Within DFT (r2SCAN), Ca4CrN4 (space group P-1) is found to have a K_0 of 98 GPa.